Calculated properties

- chalcopyrite copper gallium telluride, Ga_Te defect: r2SCAN+rVV10 with HSE06 band edges ZPL position for hole capture by a center of charge -2 1.19 eV, Franck–Condon relaxation energy on hole trapping by the -2 charge state 0.11 eV, mean phonon energy ħω for hole capture at q = -2 16 meV, peak emission energy Eem for hole capture at charge -2 (if radiative) 1.09 eV
- m-lanthanum vanadate, N_O defect, at (0.34, 0.61, 0.02) on a 4e lattice site: r2SCAN with HSE06 band edges (remark: further charges may be stable) zero-phonon energy for electron capture at a centre of charge 0 3.16 eV, lattice relaxation energy for electron capture by the 0 charge state 1.13 eV, average phonon energy for electron capture in charge state 0 66 meV, lower-bound Huang-Rhys factor for capture of an electron by the defect with charge 0 17.1, classical NMP barrier (e⁻ capture, initial charge state 0) 0.91 eV, peak photon energy emitted if electron capture by the 0 charge state is radiative 2.03 eV
- AgCd2InSe4 (space group I-42m, tetragonal), vanadium atom occupying an indium lattice site: r2SCAN+rVV10 with HSE06 band edges zero-phonon energy for electron capture at a centre of charge +1 0.84 eV, lattice relaxation energy for electron capture by the +1 charge state 0.22 eV, average phonon energy for electron capture in charge state +1 24 meV, lower-bound Huang-Rhys factor for capture of an electron by the defect with charge +1 9.1, classical NMP barrier (e⁻ capture, initial charge state +1) 0.45 eV, peak photon energy emitted if electron capture by the +1 charge state is radiative 0.63 eV
- BaO3Sr2 (space group P-3m1, trigonal), V_O defect, Wyckoff 2d, x = 1/3, y = 2/3, z = 0.82: r2SCAN with HSE06 band edges (remark: further charges may be stable) ZPL position for hole capture by a center of charge +1 2.48 eV, Franck–Condon relaxation energy on hole trapping by the +1 charge state 0.69 eV, mean phonon energy ħω for hole capture at q = +1 40 meV, Huang–Rhys factor (lower bound) for hole capture in the +1 charge state 17.4, classical activation energy for non-radiative capture of a hole by the defect with charge +1 1.16 eV, peak emission energy Eem for hole capture at charge +1 (if radiative) 1.79 eV
- beta-aluminum titanate, Co_Ti defect: r2SCAN with HSE06 band edges zero-phonon energy for electron capture at a centre of charge 0 2.70 eV, lattice relaxation energy for electron capture by the 0 charge state 1.10 eV, average phonon energy for electron capture in charge state 0 78 meV, lower-bound Huang-Rhys factor for capture of an electron by the defect with charge 0 14.0, classical NMP barrier (e⁻ capture, initial charge state 0) 0.59 eV, peak photon energy emitted if electron capture by the 0 charge state is radiative 1.60 eV
- alpha-silicon nitride, Li_Si defect, Wyckoff position 6c at (0.08, 0.51, 0): r2SCAN with HSE06 band edges zero-phonon energy for electron capture at a centre of charge -2 3.25 eV, lattice relaxation energy for electron capture by the -2 charge state 0.94 eV, average phonon energy for electron capture in charge state -2 87 meV, lower-bound Huang-Rhys factor for capture of an electron by the defect with charge -2 10.8, classical NMP barrier (e⁻ capture, initial charge state -2) 1.42 eV, peak photon energy emitted if electron capture by the -2 charge state is radiative 2.31 eV
- β-La2WO6 (space group P212121), interstitial La: r2SCAN with HSE06 band edges (remark: further charges may be stable) ZPL position for hole capture by a center of charge +2 3.49 eV, Franck–Condon relaxation energy on hole trapping by the +2 charge state 1.03 eV, mean phonon energy ħω for hole capture at q = +2 66 meV, peak emission energy Eem for hole capture at charge +2 (if radiative) 2.46 eV, free-to-bound emission linewidth at 300 K (hole capture in charge state +2) 0.66 eV
- thortveitite-type indium disilicate, N_O defect, 8j, frac. coords. 0.23 0.16 0.22: r2SCAN with HSE06 band edges (remark: further charges may be stable) ZPL position for hole capture by a center of charge -1 2.91 eV, Franck–Condon relaxation energy on hole trapping by the -1 charge state 1.15 eV, mean phonon energy ħω for hole capture at q = -1 69 meV, Huang–Rhys factor (lower bound) for hole capture in the -1 charge state 16.6, peak emission energy Eem for hole capture at charge -1 (if radiative) 1.76 eV
- Dy(IO3)3 (space group P21/c), S on O's site, site 4e at 0.37 0.66 0.05: r2SCAN with HSE06 band edges (remark: further charges may be stable) zero-phonon energy for electron capture at a centre of charge +4 3.38 eV, lattice relaxation energy for electron capture by the +4 charge state 0.84 eV, average phonon energy for electron capture in charge state +4 51 meV, lower-bound Huang-Rhys factor for capture of an electron by the defect with charge +4 16.4, classical NMP barrier (e⁻ capture, initial charge state +4) 1.94 eV, peak photon energy emitted if electron capture by the +4 charge state is radiative 2.55 eV
- Al6F21NaRb2 (space group C2, monoclinic), Al_i defect: r2SCAN with HSE06 band edges (remark: By its imaginary polar vibration the perfect crystal would distort at 0 K, and these numbers are for the undistorted form) ZPL position for hole capture by a center of charge 0 7.51 eV, Franck–Condon relaxation energy on hole trapping by the 0 charge state 1.10 eV, mean phonon energy ħω for hole capture at q = 0 60 meV, Huang–Rhys factor (lower bound) for hole capture in the 0 charge state 18.4, classical activation energy for non-radiative capture of a hole by the defect with charge 0 9.36 eV, peak emission energy Eem for hole capture at charge 0 (if radiative) 6.41 eV
- sulvanite Cu3S4V (space group P-43m, cubic), S_i defect: r2SCAN with HSE06 band edges ZPL position for hole capture by a center of charge -1 1.64 eV, Franck–Condon relaxation energy on hole trapping by the -1 charge state 0.11 eV, mean phonon energy ħω for hole capture at q = -1 38 meV, Huang–Rhys factor (lower bound) for hole capture in the -1 charge state 2.8, classical activation energy for non-radiative capture of a hole by the defect with charge -1 5.58 eV, peak emission energy Eem for hole capture at charge -1 (if radiative) 1.53 eV
- Ca2TiO4 (space group Pnma), interstitial Ca: r2SCAN with HSE06 band edges (remark: further charges may be stable) ZPL position for hole capture by a center of charge +1 4.51 eV, Franck–Condon relaxation energy on hole trapping by the +1 charge state 1.12 eV, mean phonon energy ħω for hole capture at q = +1 68 meV, Huang–Rhys factor (lower bound) for hole capture in the +1 charge state 16.4, classical activation energy for non-radiative capture of a hole by the defect with charge +1 2.55 eV, peak emission energy Eem for hole capture at charge +1 (if radiative) 3.39 eV
- Al3Cs2F12Li (space group R-3m, rhombohedral), V_F defect, Wyckoff position 18h (0.14, 0.86, 0.93): r2SCAN with HSE06 band edges ZPL position for hole capture by a center of charge 0 7.41 eV, Franck–Condon relaxation energy on hole trapping by the 0 charge state 2.42 eV, mean phonon energy ħω for hole capture at q = 0 55 meV, Huang–Rhys factor (lower bound) for hole capture in the 0 charge state 44.3, classical activation energy for non-radiative capture of a hole by the defect with charge 0 2.57 eV, peak emission energy Eem for hole capture at charge 0 (if radiative) 4.99 eV
- Al4O15Sc2Sr6 (space group C2, monoclinic), N_O defect, Wyckoff position 4c at (0.24, 0.3, 0.23): r2SCAN with HSE06 band edges zero-phonon energy for electron capture at a centre of charge 0 3.36 eV
- Cd3HgSe4 (space group Pmn2_1, orthorhombic), V_Cd defect, Wyck. 4b, frac. coords. 0.25 0.67 0.0: r2SCAN+rVV10 with HSE06 band edges zero-phonon energy for electron capture at a centre of charge -1 0.50 eV, lattice relaxation energy for electron capture by the -1 charge state 0.43 eV, average phonon energy for electron capture in charge state -1 11 meV, lower-bound Huang-Rhys factor for capture of an electron by the defect with charge -1 39.0, classical NMP barrier (e⁻ capture, initial charge state -1) 0.00 eV
- bismuth telluroiodide (space group P2_1/m, monoclinic), Bi_Te defect: r2SCAN+rVV10 with HSE06 band edges (remark: further charges may be stable) zero-phonon energy for electron capture at a centre of charge 0 1.12 eV, lattice relaxation energy for electron capture by the 0 charge state 0.20 eV, average phonon energy for electron capture in charge state 0 11 meV, lower-bound Huang-Rhys factor for capture of an electron by the defect with charge 0 17.8, classical NMP barrier (e⁻ capture, initial charge state 0) 1.02 eV, peak photon energy emitted if electron capture by the 0 charge state is radiative 0.91 eV
- diamond-cubic Ge (space group Fd-3m), interstitial Fe: r2SCAN with HSE06 band edges (remark: further charges may be stable) ZPL position for hole capture by a center of charge 0 0.46 eV, Franck–Condon relaxation energy on hole trapping by the 0 charge state 0.20 eV, mean phonon energy ħω for hole capture at q = 0 25 meV, peak emission energy Eem for hole capture at charge 0 (if radiative) 0.26 eV
- Ba2TiO4 (space group P21/c), C on O's site, site 4e at 0.14 0.68 0.64: r2SCAN with HSE06 band edges (remark: further charges may be stable) zero-phonon energy for electron capture at a centre of charge +4 2.95 eV, average phonon energy for electron capture in charge state +4 89 meV, spectral width of the emission at T = 300 K (e⁻ capture, initial q = +4) 0.77 eV
- kyanite (Al2O5Si) (space group P-1, triclinic), V_O defect, atomic position 2i: 0.44, 0.72, 0.94: DD-RSH-CAM (remark: further charges may be stable) zero-phonon energy for electron capture at a centre of charge +1 5.06 eV, lattice relaxation energy for electron capture by the +1 charge state 1.92 eV, average phonon energy for electron capture in charge state +1 79 meV, lower-bound Huang-Rhys factor for capture of an electron by the defect with charge +1 24.2, classical NMP barrier (e⁻ capture, initial charge state +1) 1.29 eV, peak photon energy emitted if electron capture by the +1 charge state is radiative 3.14 eV
- BiSe3Y (space group P2_1/m, monoclinic), Se_Bi defect: r2SCAN+rVV10 with HSE06 band edges zero-phonon energy for electron capture at a centre of charge 0 0.98 eV, lattice relaxation energy for electron capture by the 0 charge state 0.39 eV, average phonon energy for electron capture in charge state 0 18 meV, lower-bound Huang-Rhys factor for capture of an electron by the defect with charge 0 21.9, classical NMP barrier (e⁻ capture, initial charge state 0) 0.21 eV, peak photon energy emitted if electron capture by the 0 charge state is radiative 0.58 eV
- tetragonal lithium metaborate, V_B defect: r2SCAN with HSE06 band edges zero-phonon energy for electron capture at a centre of charge -2 4.88 eV, lattice relaxation energy for electron capture by the -2 charge state 1.63 eV, average phonon energy for electron capture in charge state -2 102 meV, classical NMP barrier (e⁻ capture, initial charge state -2) 1.62 eV, peak photon energy emitted if electron capture by the -2 charge state is radiative 3.25 eV, spectral width of the emission at T = 300 K (e⁻ capture, initial q = -2) 0.98 eV
- AgBaS3Sc (space group Pnma, orthorhombic), H_i defect: r2SCAN with HSE06 band edges ZPL position for hole capture by a center of charge -1 1.04 eV, classical activation energy for non-radiative capture of a hole by the defect with charge -1 0.03 eV
- 4H-tin disulfide, P_S defect, position 2a, x/a = 0, y/b = 0, z/c = 0.12: r2SCAN+rVV10 with HSE06 band edges (remark: further charges may be stable) ZPL position for hole capture by a center of charge -1 1.20 eV, Franck–Condon relaxation energy on hole trapping by the -1 charge state 0.39 eV, mean phonon energy ħω for hole capture at q = -1 23 meV, Huang–Rhys factor (lower bound) for hole capture in the -1 charge state 17.1, classical activation energy for non-radiative capture of a hole by the defect with charge -1 0.43 eV, peak emission energy Eem for hole capture at charge -1 (if radiative) 0.81 eV
- AlInO3 (space group P6_3/mmc, hexagonal), O_i defect: r2SCAN with HSE06 band edges (remark: further charges may be stable) ZPL position for hole capture by a center of charge -1 2.61 eV, classical activation energy for non-radiative capture of a hole by the defect with charge -1 0.03 eV